Formula	Space group	Theory	Result
hexagonal Sc4MgC2S	P-6m2	DFT-r2SCAN	saturation magnetisation μ_0M_s 0.059 T; spin polarisation P(EF) 0.0 %
rhombohedral Ca2AuN	R-3m	DFT-r2SCAN	energy separation between the two highest valence bands 0.00 eV